First-principles data

Q: What does r²SCAN+rVV10 give for F-43m CdS(100) on F-43m InAs(100), fit 4 (remark: this method missed its lab check)?
A: The barrier height for electrons going from InAs to CdS is 0.64 eV.

Task: estimate the hybrid DFT (HSE06) result for F-43m GaP(110) on F-43m ZnSe(110) (remark: this method missed its lab check).
Answer: barrier height for electrons going from ZnSe to GaP 0.26 eV